AsSeY (space group Pnma), hole transport; r2SCAN+SOC (remark: The undoped crystal's own electrons and holes change the coefficient by 10 μV/K or more up to 10¹⁹ per cm³ at 300 K, up to 10²⁰ at 600 K and up to 10²⁰ at 900 K, and the second set's often at heavier doping and lower temperature too. Those values, of which some even have their sign reversed, hang on the gap, and on giving electrons and holes the same relaxation time. r2SCAN usually makes a gap too narrow); thermopower at 900 K for a doping level of 1e+18 cm⁻³: -116 μV K⁻¹; thermopower at 900 K for a doping level of 1e+19 cm⁻³: -102 μV K⁻¹; thermopower at 900 K for a doping level of 1e+20 cm⁻³: 38 μV K⁻¹; thermopower at 900 K for a doping level of 1e+21 cm⁻³: 105 μV K⁻¹
Ca₂N₃P (space group Cmce), electron carriers; HSE06+SOC; thermopower at 900 K for a doping level of 1e+18 cm⁻³: -659 μV K⁻¹; thermopower at 900 K for a doping level of 1e+19 cm⁻³: -462 μV K⁻¹; thermopower at 900 K for a doping level of 1e+20 cm⁻³: -277 μV K⁻¹; thermopower at 900 K for a doping level of 1e+21 cm⁻³: -132 μV K⁻¹
tellurium tetrafluoride (space group P2₁2₁2₁), electron carriers; r2SCAN+SOC; thermopower at 900 K for a doping level of 1e+18 cm⁻³: -764 μV K⁻¹; thermopower at 900 K for a doping level of 1e+19 cm⁻³: -565 μV K⁻¹; thermopower at 900 K for a doping level of 1e+20 cm⁻³: -368 μV K⁻¹; thermopower at 900 K for a doping level of 1e+21 cm⁻³: -173 μV K⁻¹
As₄Ca₃Ga₂ (space group Pnnm), hole transport; r2SCAN+SOC (remark: The undoped crystal's own electrons and holes change the coefficient by 10 μV/K or more up to 10¹⁸ per cm³ at 600 K and up to 10¹⁹ at 900 K, and the second set's often at heavier doping and lower temperature too. Those values, of which some even have their sign reversed, hang on the gap, and on giving electrons and holes the same relaxation time. r2SCAN usually makes a gap too narrow. HSE06 gives these bands a gap of 0.77 eV); thermopower at 900 K for a doping level of 1e+19 cm⁻³: 337 μV K⁻¹; thermopower at 900 K for a doping level of 1e+20 cm⁻³: 203 μV K⁻¹; thermopower at 900 K for a doping level of 1e+21 cm⁻³: 90 μV K⁻¹
DyLi₃Sb₂ (space group P-3m1), hole transport; HSE; thermopower at 900 K for a doping level of 1e+18 cm⁻³: -7 μV K⁻¹; thermopower at 900 K for a doping level of 1e+19 cm⁻³: 30 μV K⁻¹; thermopower at 900 K for a doping level of 1e+20 cm⁻³: 123 μV K⁻¹
PtSeSn (space group Pca2₁), hole transport; r2SCAN+SOC (remark: The undoped crystal's own electrons and holes change the coefficient by 10 μV/K or more up to 10¹⁹ per cm³ at 600 K and up to 10²⁰ at 900 K, and the second set's often at heavier doping and lower temperature too. Those values, of which some even have their sign reversed, hang on the gap, and on giving electrons and holes the same relaxation time. r2SCAN usually makes a gap too narrow. HSE06 gives these bands a gap of 0.67 eV); thermopower at 900 K for a doping level of 1e+18 cm⁻³: -74 μV K⁻¹; thermopower at 900 K for a doping level of 1e+19 cm⁻³: 138 μV K⁻¹; thermopower at 900 K for a doping level of 1e+20 cm⁻³: 315 μV K⁻¹; thermopower at 900 K for a doping level of 1e+21 cm⁻³: 139 μV K⁻¹
half-Heusler GaPtTa, electron carriers; r2SCAN+SOC (remark: The undoped crystal's own electrons and holes change the coefficient by 10 μV/K or more up to 10¹⁸ per cm³ at 900 K, and the second set's often at heavier doping and lower temperature too. Those values hang on the gap, and on giving electrons and holes the same relaxation time. HSE06 gives these bands a gap of 1.49 eV); thermopower at 900 K for a doping level of 1e+18 cm⁻³: -571 μV K⁻¹; thermopower at 900 K for a doping level of 1e+19 cm⁻³: -406 μV K⁻¹; thermopower at 900 K for a doping level of 1e+20 cm⁻³: -221 μV K⁻¹; thermopower at 900 K for a doping level of 1e+21 cm⁻³: -105 μV K⁻¹
As₂Ba₂Ca₂O (space group I4/mmm), hole transport; r2SCAN+SOC (remark: The undoped crystal's own electrons and holes change the coefficient by 10 μV/K or more up to 10¹⁸ per cm³ at 900 K, and the second set's often at heavier doping and lower temperature too. Those values hang on the gap, and on giving electrons and holes the same relaxation time. r2SCAN usually makes a gap too narrow. HSE06 gives these bands a gap of 0.97 eV); thermopower at 900 K for a doping level of 1e+18 cm⁻³: 310 μV K⁻¹; thermopower at 900 K for a doping level of 1e+19 cm⁻³: 366 μV K⁻¹; thermopower at 900 K for a doping level of 1e+20 cm⁻³: 196 μV K⁻¹; thermopower at 900 K for a doping level of 1e+21 cm⁻³: 101 μV K⁻¹
Bi₄La₂O₉ (space group C2), hole transport; HSE06+SOC; thermopower at 900 K for a doping level of 1e+18 cm⁻³: 714 μV K⁻¹; thermopower at 900 K for a doping level of 1e+19 cm⁻³: 515 μV K⁻¹; thermopower at 900 K for a doping level of 1e+20 cm⁻³: 316 μV K⁻¹; thermopower at 900 K for a doping level of 1e+21 cm⁻³: 110 μV K⁻¹
B₂C₂Lu (space group P4/mbm), hole transport; HSE06+SOC; thermopower at 900 K for a doping level of 1e+18 cm⁻³: -10 μV K⁻¹; thermopower at 900 K for a doping level of 1e+19 cm⁻³: -10 μV K⁻¹; thermopower at 900 K for a doping level of 1e+20 cm⁻³: -10 μV K⁻¹; thermopower at 900 K for a doping level of 1e+21 cm⁻³: -8 μV K⁻¹
As₂CaCd₂ (space group P-3m1), hole transport; HSE06+SOC; thermopower at 900 K for a doping level of 1e+18 cm⁻³: 585 μV K⁻¹; thermopower at 900 K for a doping level of 1e+19 cm⁻³: 414 μV K⁻¹; thermopower at 900 K for a doping level of 1e+20 cm⁻³: 226 μV K⁻¹; thermopower at 900 K for a doping level of 1e+21 cm⁻³: 88 μV K⁻¹
Ba₈O₂₄Ti₇Zr (space group I4mm), electron carriers; HSE06+SOC; thermopower at 900 K for a doping level of 1e+18 cm⁻³: -625 μV K⁻¹; thermopower at 900 K for a doping level of 1e+19 cm⁻³: -427 μV K⁻¹; thermopower at 900 K for a doping level of 1e+20 cm⁻³: -231 μV K⁻¹; thermopower at 900 K for a doping level of 1e+21 cm⁻³: -81 μV K⁻¹
Ca₃SrTe₄ (space group Cmmm), hole transport; HSE06+SOC; thermopower at 900 K for a doping level of 1e+18 cm⁻³: 594 μV K⁻¹; thermopower at 900 K for a doping level of 1e+19 cm⁻³: 397 μV K⁻¹; thermopower at 900 K for a doping level of 1e+20 cm⁻³: 208 μV K⁻¹; thermopower at 900 K for a doping level of 1e+21 cm⁻³: 69 μV K⁻¹
Cd₂SeTe (space group I-42d), hole transport; HSE06+SOC; thermopower at 900 K for a doping level of 1e+18 cm⁻³: 646 μV K⁻¹; thermopower at 900 K for a doping level of 1e+19 cm⁻³: 449 μV K⁻¹; thermopower at 900 K for a doping level of 1e+20 cm⁻³: 258 μV K⁻¹; thermopower at 900 K for a doping level of 1e+21 cm⁻³: 104 μV K⁻¹
Ag₂GeS₃ (space group Cmc2₁), hole transport; r2SCAN+SOC (remark: The undoped crystal's own electrons and holes change the coefficient by 10 μV/K or more up to 10¹⁸ per cm³ at 900 K, and the second set's often at heavier doping and lower temperature too. Those values hang on the gap, and on giving electrons and holes the same relaxation time. r2SCAN usually makes a gap too narrow. HSE06 gives these bands a gap of 1.62 eV); thermopower at 900 K for a doping level of 1e+18 cm⁻³: 455 μV K⁻¹; thermopower at 900 K for a doping level of 1e+19 cm⁻³: 515 μV K⁻¹; thermopower at 900 K for a doping level of 1e+20 cm⁻³: 323 μV K⁻¹; thermopower at 900 K for a doping level of 1e+21 cm⁻³: 152 μV K⁻¹
BaTi(PO4)2 (space group C2/m), holes; HSE06+SOC; thermopower at 900 K for a doping level of 1e+18 cm⁻³: 802 μV K⁻¹; thermopower at 900 K for a doping level of 1e+19 cm⁻³: 604 μV K⁻¹; thermopower at 900 K for a doping level of 1e+20 cm⁻³: 406 μV K⁻¹; thermopower at 900 K for a doping level of 1e+21 cm⁻³: 210 μV K⁻¹
HfTiO4 (space group I41/a), electrons; HSE06+SOC; thermopower at 900 K for a doping level of 1e+18 cm⁻³: -843 μV K⁻¹; thermopower at 900 K for a doping level of 1e+19 cm⁻³: -645 μV K⁻¹; thermopower at 900 K for a doping level of 1e+20 cm⁻³: -446 μV K⁻¹; thermopower at 900 K for a doping level of 1e+21 cm⁻³: -249 μV K⁻¹
BaF₄H₂O₂Te (space group Pmn2₁), hole transport; HSE06+SOC (remark: The holes are so heavy that they may hop rather than move in bands, which the calculation assumes); thermopower at 900 K for a doping level of 1e+18 cm⁻³: 865 μV K⁻¹; thermopower at 900 K for a doping level of 1e+19 cm⁻³: 666 μV K⁻¹; thermopower at 900 K for a doping level of 1e+20 cm⁻³: 468 μV K⁻¹; thermopower at 900 K for a doping level of 1e+21 cm⁻³: 266 μV K⁻¹
AgP₂ScSe₆ (space group P-31c), electron carriers; r2SCAN+SOC; thermopower at 900 K for a doping level of 1e+18 cm⁻³: -774 μV K⁻¹; thermopower at 900 K for a doping level of 1e+19 cm⁻³: -577 μV K⁻¹; thermopower at 900 K for a doping level of 1e+20 cm⁻³: -378 μV K⁻¹; thermopower at 900 K for a doping level of 1e+21 cm⁻³: -175 μV K⁻¹
F₆GaRh (space group R-3), hole transport; r2SCAN+SOC (remark: The holes are so heavy that they may hop rather than move in bands, which the calculation assumes); thermopower at 900 K for a doping level of 1e+18 cm⁻³: 896 μV K⁻¹; thermopower at 900 K for a doping level of 1e+19 cm⁻³: 698 μV K⁻¹; thermopower at 900 K for a doping level of 1e+20 cm⁻³: 499 μV K⁻¹; thermopower at 900 K for a doping level of 1e+21 cm⁻³: 300 μV K⁻¹
LaO₂₄Y₁₅ (space group C2), electron carriers; r2SCAN+SOC; thermopower at 900 K for a doping level of 1e+18 cm⁻³: -568 μV K⁻¹; thermopower at 900 K for a doping level of 1e+19 cm⁻³: -371 μV K⁻¹; thermopower at 900 K for a doping level of 1e+20 cm⁻³: -183 μV K⁻¹; thermopower at 900 K for a doping level of 1e+21 cm⁻³: -36 μV K⁻¹
CuGaO₄Pt (space group Imma), hole transport; HSE06+SOC; thermopower at 900 K for a doping level of 1e+18 cm⁻³: 819 μV K⁻¹; thermopower at 900 K for a doping level of 1e+19 cm⁻³: 667 μV K⁻¹; thermopower at 900 K for a doping level of 1e+20 cm⁻³: 469 μV K⁻¹; thermopower at 900 K for a doping level of 1e+21 cm⁻³: 274 μV K⁻¹
hydrated lime (space group P-3m1), electron carriers; r2SCAN+SOC; thermopower at 900 K for a doping level of 1e+18 cm⁻³: -548 μV K⁻¹; thermopower at 900 K for a doping level of 1e+19 cm⁻³: -351 μV K⁻¹; thermopower at 900 K for a doping level of 1e+20 cm⁻³: -167 μV K⁻¹
BiO₃Sr (space group C2/m), hole transport; HSE06+SOC; thermopower at 900 K for a doping level of 1e+18 cm⁻³: 536 μV K⁻¹; thermopower at 900 K for a doping level of 1e+19 cm⁻³: 531 μV K⁻¹; thermopower at 900 K for a doping level of 1e+20 cm⁻³: 336 μV K⁻¹; thermopower at 900 K for a doping level of 1e+21 cm⁻³: 141 μV K⁻¹